Simulation summary

- BiAl7Ge8O28 in #1: HSE06 cell volume 516.1 Å³, number of formula units Z 1
- Zn2ScAlS5 in #156: optB86b-vdW unit cell volume (9 atoms) 180.0 Å³
- CoCu2In2 in #156: r2SCAN (remark: doubtful) unit cell volume (Z = 1) 82.02 Å³
- La4PtPd3 in #25: r2SCAN+rVV10 cell volume V 200.7 Å³, number of formula units Z 1, volume per atom 25.08 Å³